Computed values

With DFT (r2SCAN), we obtain for Sr2Tc2Si2C (space group C2/m) a L* value of 72, a redness (a*) of -1, a color parameter b* of 4 and a chroma C* of 4. Calculations on Y3Mg3CuZnAl (space group P-6) with DFT (r2SCAN) yield a L* value of 85, a redness (a*) of -1, a color parameter b* of 9 and a chroma C* of 9. Calculations on Y6SnBi2Te3 (space group C2/m) with r²SCAN+rVV10 yield a L* value of 66, a redness (a*) of 0.00, a color parameter b* of -1 and a chroma C* of 1. With DFT (r2SCAN), we obtain for Mg3InSn (space group P2_1/m) a L* value of 93, a redness (a*) of 0.00, a color parameter b* of 0.00 and a chroma C* of 0.00. Calculations on HfZrSnN (space group P-6m2) with DFT (r2SCAN) yield a L* value of 78, a redness (a*) of -1, a color parameter b* of -3 and a chroma C* of 3. Calculations on Cs2PaW3O12 (space group R-3m) with DFT (r2SCAN) yield a L* value of 44, a redness (a*) of -1, a color parameter b* of -7 and a chroma C* of 7. With DFT (r2SCAN), we obtain for CoZn13 (space group C2/m) a L* value of 86, a redness (a*) of 0.00, a color parameter b* of -2 and a chroma C* of 2. Calculations on Sc4Pt5Cu (space group P4/mmm) with DFT (r2SCAN) yield a L* value of 72, a redness (a*) of 0.00, a color parameter b* of 6 and a chroma C* of 6. With DFT (r2SCAN), we obtain for Mg5Au3 (space group P6_3/mcm) a L* value of 92, a redness (a*) of -1, a color parameter b* of 4 and a chroma C* of 4. With DFT (r2SCAN), we obtain for MnNi3Al4 (space group P4/mmm) a L* value of 71, a redness (a*) of 4, a color parameter b* of -4 and a chroma C* of 6. With DFT (r2SCAN), we obtain for CaZn3Al2 (space group Cmcm) a L* value of 87, a redness (a*) of -1, a color parameter b* of -2 and a chroma C* of 2. Calculations on WRh2Pt2 (space group C2/m) with DFT (r2SCAN) yield a L* value of 86, a redness (a*) of -2, a color parameter b* of 0.00 and a chroma C* of 2.